Simulation summary

Pb₄SnSe₂Te₃ [Imm2, orthorhombic] | HSE06 | volume of the conventional unit cell (20 atoms): 641.9 Å³ | volume per atom: 32.10 Å³
CaV₂O₆ [C2/m, monoclinic] | GGA-PBE | volume of the conventional unit cell (18 atoms): 281.4 Å³ | volume per atom: 15.63 Å³
HfTaWC [P-6m2] | GGA-PBEsol | volume of the conventional unit cell (Z = 2): 120.0 Å³
CsCl-type AgZn | PET-OMat-S (machine-learned potential) | volume of the conventional unit cell: 32.29 Å³ | number of atoms in the cell: 2
BiF₃ [Pm3̄m, cubic] | GGA-PBE | volume of the conventional unit cell (4 atoms): 94.30 Å³ | volume per atom: 23.58 Å³
U₄Ir₄TlIn [P4/m, tetragonal] | r²SCAN (remark: doubtful) | volume of the conventional unit cell (Z = 1): 213.2 Å³
Ca₂AsBr [R3̄m, rhombohedral] | GGA-PBE | volume of the conventional unit cell (hexagonal axes): 346.4 Å³ | number of formula units Z: 3
BaPdInSn₂ [I4mm, tetragonal] | r²SCAN | volume of the conventional unit cell: 272.6 Å³ | number of atoms in the cell: 10
MgHgS₂ [Pna2₁, orthorhombic] | HSE06 | volume of the conventional unit cell: 387.9 Å³ | number of formula units Z: 4
wolframite-type ScTaO₄ | PET-OMat-S (machine-learned potential) | volume of the conventional unit cell (12 atoms): 143.5 Å³
Mo₂PtPd₆ [C2/m, monoclinic] | PET-OMat-S (machine-learned potential) | volume of the conventional unit cell (18 atoms): 274.5 Å³ | volume per atom: 15.25 Å³
Sr₃SbN [P6₃/mmc, hexagonal] | r²SCAN+rVV10 | volume of the conventional unit cell (Z = 2): 281.9 Å³ | volume per atom: 28.19 Å³
MoGe [P213] | MACE-MPA-0 (machine-learned potential) | volume of the conventional unit cell: 125.2 Å³ | number of formula units Z: 4 | volume per atom: 15.65 Å³
Co₄Ga₃ [I4/mmm, tetragonal] | r²SCAN | volume of the conventional unit cell (14 atoms): 163.5 Å³
Pt₁₂AuIn₃ [P4/mmm, tetragonal] | r²SCAN | volume of the conventional unit cell: 257.3 Å³ | number of formula units Z: 1
HfSi₃ [Pmma, orthorhombic] | r²SCAN | volume of the conventional unit cell (Z = 20): 1371 Å³ | volume per atom: 17.14 Å³